DFT results

Formula & Space group & Theory & Remark & Result \\
\hline
In3Ca8 & No. 2 & r²SCAN+rVV10 & the magnetic order is undecided & magnetic moment 0.62 μB per formula unit \\
Mn2YGeSi & No. 107 & r2SCAN meta-GGA & other calculations of this phase find no net moment & total spin moment per formula unit 4.80 μB \\
PuBiRb2Te4 & No. 10 & r²SCAN+rVV10 & - & magnetic moment per formula unit 0.00 μB \\
Ti4CNF4 & No. 10 & DFT (PBEsol) & - & magnetic moment per formula unit 0.00 μB \\
ZnAgBaP2 & No. 119 & r2SCAN meta-GGA & - & net moment 0.00 μB per formula unit \\
CoNi3 & I4/mmm & WC & - & total spin moment 3.55 μB/formula unit \\
ScMg2Ni & Cmcm & r2SCAN meta-GGA & - & magnetic moment 0.00 μB per formula unit \\
W3Pb4Sr11N12 & No. 146 & r²SCAN+rVV10 & - & net magnetic moment per formula unit 0.00 μB \\
Ga2Y7Te2 & No. 44 & r2SCAN meta-GGA & - & total spin moment 0.00 μB/formula unit \\
TlI-type AgCl & No. 63 & DFT (PBE) & - & magnetic moment 0.00 μB/formula unit \\
DyLiO2 & No. 166 & r²SCAN+rVV10 & 4f moments left out & net moment 0.00 μB/formula unit \\
Al2Mn2Y & No. 74 & DFT (PBE) & - & total spin moment 0.00 μB/formula unit \\
NpPd2Si2 & I4/mmm & DFT (PBE) & - & magnetic moment 0.00 μB per formula unit \\
VHfO4 & No. 7 & revTPSS & another spin order may be lower & total magnetic moment per formula unit 1.00 μB \\
NiRuCoAl & No. 47 & DFT (PBEsol) & another spin order may be lower & total magnetic moment 2.49 μB per formula unit \\
LiZnBeAlS4 & P21 & r2SCAN meta-GGA & - & magnetic moment per formula unit 0.00 μB \\
MnBi2Se4 & No. 12 & r²SCAN+rVV10 & - & total magnetic moment per formula unit 0.00 μB \\
LiH6AsO6 & No. 143 & r²SCAN+rVV10 & - & net magnetic moment per formula unit 0.00 μB \\
PtCo2 & No. 139 & r2SCAN meta-GGA & - & total spin moment 4.20 μB/formula unit \\
Ni3Pt3CoMn & No. 115 & DFT-LDA & - & total spin moment 0.01 μB per formula unit \\
Ag2SnTe3 & Imm2 & r2SCAN meta-GGA & - & net magnetic moment 0.00 μB/formula unit \\
PtMnS4 & No. 10 & HSE06 hybrid DFT & another spin order may be lower & total magnetic moment 3.0 μB/formula unit \\
orthorhombic FeLaO3 & - & r²SCAN+rVV10 & - & net magnetic moment 0.00 μB per formula unit \\
PuY2CeO8 & No. 47 & r2SCAN meta-GGA & - & magnetic moment 0.00 μB per formula unit \\